{"formula": "Na2MgCl4", "sg": "Pbam", "case": "at 300 K", "xc": "r²SCAN", "a-axis lattice thermal conductivity of a single 100 nm grain [W/(m K)]": 0.93, "κL ∥ b (within one 100 nm grain) [W/(m K)]": 0.88, "κL ∥ c (within one 100 nm grain) [W/(m K)]": 1.9}
{"formula": "AlSiO3", "sg": "P-31m", "case": "at 600 K", "xc": "r²SCAN", "a-axis lattice thermal conductivity of a single 100 nm grain [W/(m K)]": 19, "κL ∥ b (within one 100 nm grain) [W/(m K)]": 19, "κL ∥ c (within one 100 nm grain) [W/(m K)]": 7.7}
{"formula": "CuBSe2", "sg": "Pna21, no. 33", "case": "at 600 kelvin", "xc": "r²SCAN", "a-axis lattice thermal conductivity of a single 100 nm grain [W/(m K)]": 1.9, "κL ∥ b (within one 100 nm grain) [W/(m K)]": 1.8, "κL ∥ c (within one 100 nm grain) [W/(m K)]": 2.1}
{"formula": "CoO", "sg": "R-3m", "case": "at 300 K", "xc": "r2SCAN+U", "a-axis lattice thermal conductivity of a single 100 nm grain [W/(m K)]": 12, "κL ∥ b (within one 100 nm grain) [W/(m K)]": 12, "κL ∥ c (within one 100 nm grain) [W/(m K)]": 16}
{"formula": "AuAsS", "sg": "Pca21, no. 29", "case": "at 300 kelvin", "xc": "r2SCAN+rVV10", "a-axis lattice thermal conductivity of a single 100 nm grain [W/(m K)]": 0.90, "κL ∥ b (within one 100 nm grain) [W/(m K)]": 9.7, "κL ∥ c (within one 100 nm grain) [W/(m K)]": 8.1}
{"formula": "Ba3LaScS6", "sg": "R-3c", "case": "at 300 K", "xc": "r2SCAN+rVV10", "a-axis lattice thermal conductivity of a single 100 nm grain [W/(m K)]": 1.2, "κL ∥ b (within one 100 nm grain) [W/(m K)]": 1.2, "κL ∥ c (within one 100 nm grain) [W/(m K)]": 1.8}
{"formula": "vanadium(IV) oxide (VO2)", "sg": "C2/c, no. 15", "case": "at 600 kelvin", "xc": "r2SCAN+U", "a-axis lattice thermal conductivity of a single 100 nm grain [W/(m K)]": 6.1, "κL ∥ b (within one 100 nm grain) [W/(m K)]": 4.5, "κL ∥ c (within one 100 nm grain) [W/(m K)]": 5.8}
{"formula": "NASICON-type KHf2P3O12", "case": "at 300 kelvin", "xc": "r²SCAN", "a-axis lattice thermal conductivity of a single 100 nm grain [W/(m K)]": 1.2, "κL ∥ b (within one 100 nm grain) [W/(m K)]": 1.2}